| Formula | Symmetry | System | Method | Remark | Result |
|---|---|---|---|---|---|
| Cu₂HgS₃SnTe | Cm | - | r2SCAN | - | phonon MFP at 50% of cumulative κL at room temperature from the Boltzmann transport equation with r2SCAN 54.9 nm; four-phonon contribution to the total scattering rate of heat-carrying phonons at room temperature (r2SCAN) 28.1 % |
| Ba2Mg3In | R-3m | - | r2SCAN | - | lowest zone-centre optic mode frequency (negative when imaginary) 74.62 cm-1 |
| corundum-type In₂O₃ | - | - | r2SCAN | - | band center of the strongest IR absorption 425 cm-1; highest infrared intensity among the vibrational modes 1543 km/mol; total infrared intensity 3400 km/mol; frequency of the highest polar LO mode 602 cm-1 |
| amorphous germanium-antimony-selenium (38 at.% Ge, 27 at.% Sb and 35 at.% Se) | - | - | r2SCAN with HSE06's shift | a learned potential made the glass | refractive index at a wavelength of 1550 nm 4.430 |
| Ge₃LiSbTe₅ | R3m | - | r2SCAN+rVV10 | - | lithium electric field gradient (Vzz) 0.006 ×10²¹ V/m²; ηQ(Li) 0.00; Li quadrupolar coupling magnitude 0.0059 MHz; highest nuclear quadrupole resonance frequency of lithium 0.003 MHz; antimony electric field gradient (Vzz) 3.25 ×10²¹ V/m²; ηQ(Sb) 0.00 |
| BDy₃O₉W | P6₃ | - | r2SCAN | - | shear modulus G 68.0 GPa; Young modulus 175 GPa; transverse contraction ratio 0.29; ρ_calc 8.33 g/cm³; bulk modulus 138 GPa; elastic anisotropy index Aᵁ 0.06 |
| AgCl₆Ru | R-3 | - | r2SCAN + SOC | - | magnetocrystalline anisotropy constant 0.27 MJ/m³; MAE 0.32 meV per magnetic atom |
| MoNiSb₂ | P6₃/mmc | - | PBEsol+DMFT | - | largest long-lived d-shell local moment in the paramagnetic state 0.122 μ_B; largest instantaneous d-shell moment m_inst 1.798 μ_B; quasiparticle mass enhancement 1.182 |
| FNZn₂ | Pna2₁ | - | r2SCAN | - | powder SHG coefficient 0.95 pm/V; largest second-harmonic generation d coefficient for all-parallel polarisations 1.56 pm/V; Miller's rule coefficient Δ 0.070 pm/V |
| CsK₅O₉Ru₂ | Pnma | - | r2SCAN | - | average Cs Bader charge 0.88 e; average K Bader charge 0.84 e; average Ru Bader charge 2.09 e; average O Bader charge -1.03 e |
| Nb4S3Se5 | P3m1 | -2.4% uniaxial strain along [1-100] | r2SCAN+rVV10 | - | electronic density of states near the Fermi level (within about 0.4 eV) 0.693 states/eV per atom |
| tetragonal AgCl₂Cs | - | - | r2SCAN+rVV10 and r2SCAN | - | band center of the strongest IR absorption 148 cm-1; highest infrared intensity among the vibrational modes 119 km/mol; total infrared intensity 338 km/mol; frequency of the highest polar LO mode 242 cm-1 |
| Ba₂O₈Sn₃ | C2/m | K_Ba center, at the defect's most favorable μ limit | r2SCAN with HSE06 band edges | - | formation energy with the Fermi level at midgap 0.66 eV |
| BiO₂Y₂ | I4/mmm | - | r2SCAN | - | interband ε2 at 0.5 eV 8.2; interband ε2 at 0.75 eV 1.8; interband ε2 at 1 eV 0.70; interband ε2 at 1.25 eV 0.32; interband ε2 at 1.5 eV 0.17; interband ε2 at 2 eV 0.12 |
| P6₃/mmc Sm(0001) on top of Fm-3m KCl(100) | - | - | r2SCAN+rVV10 | - | shortest distance across the interface 2.94 angstrom; interface dipole barrier 1.84 eV |
| CuMgSi2O6 | C2/c | - | r2SCAN | - | E above hull 64 meV atom⁻¹; cohesive energy 5.73 eV per atom; ρ_calc 3.87 g/cm³ |
| Ac₂MgO₆Sn | P2₁/c | - | r2SCAN | - | E above hull 0.0 meV atom⁻¹; cohesive energy 5.98 eV per atom; ρ_calc 8.52 g/cm³; formation energy with SOC -3.066 eV per atom |
| CuPd₁₂Sn₃ | P4/mmm | - | r2SCAN | - | real part of the relative permittivity at 633 nm -8.6; imaginary relative permittivity (2nk) at 633 nm 24 |
| MgO₁₀P₂Ti₂ | P2₁/c | Al_Ti center | HSE06 | - | acceptor ionization energy (1−/0) 1.95 eV; (1−/0) level's depth below the conduction band minimum 3.12 eV |
| Po₂SrTl₂ | R-3m | - | r2SCAN+rVV10 | - | splitting of the top two valence bands 0.86 eV |
| CaGe₂Pt₂ | C2/m | - | r2SCAN | - | volume-normalised absorption cross-section of a small spherical particle in water over 400–700 nm 19 μm²/μm³; volume-normalised absorption cross-section of a small spherical particle in water over 700–1350 nm 7.1 μm²/μm³ |
| C₃H₃F₃NNaO₃S | Pnma | - | r2SCAN+rVV10 | - | avg. on-site spring constant k of Na 50 N/m; avg. on-site spring constant k of C 829 N/m; avg. on-site spring constant k of O 394 N/m; avg. on-site spring constant k of N 664 N/m; avg. on-site spring constant k of H 226 N/m; avg. on-site spring constant k of S 1276 N/m |
| AlNi₂Si | P6₃/mmc | - | r2SCAN | - | TCR at room temperature 0.40 % per K; 77 K resistivity 0.55 μΩ·cm; lowest 8 nm nanowire resistivity among the three axes at room temperature 15 μΩ·cm; current-weighted MFP at room temperature 20 nm; Drude relaxation time at room temperature 25 fs; electronic contribution to the thermal conductivity at room temperature (Wiedemann–Franz law) 130 W/(m K) |
| Hf6RuSb2 | P-62m | - | r2SCAN | - | ρ_calc 12.45 g/cm³; decomposition energy ΔEd (compound minus competing phases) 15 meV atom⁻¹; cohesive energy 6.05 eV per atom; density of states at the Fermi level 0.64 per eV per atom |